First-principles data

Within r²SCAN+rVV10, Na₂SrSbH (space group Pmma) is found to have a unit cell volume (Z = 2) of 237.7 Å³.

Co₂Ni (space group I4/mcm) was studied in PBEsol, where its unit cell volume equals 133.0 Å³ and its number of atoms in the cell equals 12.

Within r2SCAN, VFe₄Al₈ (space group I4/mmm) is found to have a unit cell volume of 360.6 Å³ and a number of atoms in the cell of 26.

Mo (space group Im-3m) was studied in WC, where its unit cell volume (2 atoms) equals 31.01 Å³ and its volume per atom equals 15.51 Å³.

Within HSE06, MgCu₃ (space group I4/mmm) is found to have a unit cell volume of 108.2 Å³ and a number of atoms in the cell of 8.

NdNi2As2 (space group P4/nmm) was studied in PBE, where its unit cell volume (Z = 2) equals 167.8 Å³.

C₃H₅ClN₂Se (space group P2₁/c) was studied in r²SCAN+rVV10, where its unit cell volume equals 600.7 Å³ and its number of formula units Z equals 4.

tetragonal rutile tin(IV) oxide was studied in PW91, where its unit cell volume (Z = 2) equals 74.94 Å³.

Within PBE, Pb₇S₄Se₃ (space group R3m) is found to have a unit cell volume (hexagonal axes, Z = 3) of 1211 Å³ and a volume per atom of 28.83 Å³.

Within r²SCAN+D3(BJ), C₂₆H₁₈Se₂ (space group P-1) (remark: doubtful: the cell isn't fully relaxed) is found to have a unit cell volume (Z = 2) of 956.1 Å³ and a volume per atom of 10.39 Å³.

Within rev-vdW-DF2, Pb2CdO2I2 (space group C2/m) is found to have a unit cell volume of 360.6 Å³, a number of formula units Z of 2 and a volume per atom of 25.76 Å³.

SnBi₂Te₄ (space group Cccm) was studied in PBE, where its unit cell volume equals 1010 Å³ and its number of atoms in the cell equals 28.

MoGeSi (space group Fdd2) was studied in r2SCAN, where its unit cell volume equals 341.0 Å³ and its number of atoms in the cell equals 24.

CaFe2Cl6 (space group C2/m) was studied in r²SCAN+U+rVV10, where its unit cell volume equals 425.0 Å³, its number of atoms in the cell equals 18 and its volume per atom equals 23.61 Å³.

Cd₄SeTe₃ (space group Cm) was studied in Stillinger-Weber (force field), where its unit cell volume (16 atoms) equals 517.3 Å³ and its volume per atom equals 32.33 Å³.

cubic caesium hexafluoroaluminate was studied in PBEsol, where its unit cell volume equals 783.5 Å³, its number of atoms in the cell equals 40 and its volume per atom equals 19.59 Å³.